Simulation summary

Formula & Space group & Method & Remark & Result & experiment \\
\hline
Nb$_2$C (niobium subcarbide) & P$\bar{3}$m1, #164 & PBEsol+DMFT & - & electronic specific heat coefficient 2.931 mJ/(mol K²) & NbC0.5 (alloy, orthorhombic): Sommerfeld coefficient = 0.839 mJ/(mol K²) \\
amorphous Al67B33 oxynitride with 24% N & - & r2SCAN+rVV10 & a learned potential made the glass & phonon entropy S$_{ph}$ (T = 300 K) 1.47 k_B per atom; ZPVE 106 meV/atom & - \\